SnH (space group R-3m)
functional: rev-vdW-DF2
unit cell volume (hexagonal axes): 235.8 Å³
number of formula units Z: 6

SrPd$_{12}$ intermetallic (space group I4/mmm)
functional: DFT-r2SCAN
unit cell volume: 432.9 Å³
number of atoms in the cell: 26
volume per atom: 16.65 Å³

CdTl$_{4}$P$_{4}$S (space group R3m)
functional: DFT (LDA)
unit cell volume (hexagonal axes): 782.9 Å³
number of atoms in the cell: 30
volume per atom: 26.10 Å³

PtCuAl$_{2}$ intermetallic (space group Cmme)
functional: r2SCAN+rVV10
unit cell volume: 218.2 Å³
number of atoms in the cell: 16
volume per atom: 13.64 Å³